Calculated properties

Within PBE+D3(BJ), hexagonal ordered W₀.₅Mo₀.₅Se₂ (space group P6̄m2) is found to have a cell volume (6 atoms) of 118.9 Å³.

Within HSE06, BaCoO2 (space group Cmcm) is found to have a cell volume (16 atoms) of 258.1 Å³.